When MgY on InGaAs2 (110) is calculated with r²SCAN with HSE06 band edges (remark: this method failed its lab check), the electron barrier is -0.01 eV and the hole barrier is 0.53 eV.